First-principles data

crystal  space group  functional  result
Sr8PdBi5  I-4, No. 82  r2SCAN+rVV10  states at the Fermi level per eV per atom of its element (Sr 4d) 0.27; states at the Fermi level per eV per atom of its element (Pd 4d) 0.12; states at the Fermi level per eV per atom of its element (Bi 6s) 0.005; states at the Fermi level per eV per atom of its element (Bi 6p) 1.22
Ag2ZnF5  Cmcm, No. 63  r²SCAN  states at the Fermi level per eV per atom of its element (Ag 4d) 0.60; states at the Fermi level per eV per atom of its element (Zn 3d) 0.017; states at the Fermi level per eV per atom of its element (F 2p) 0.11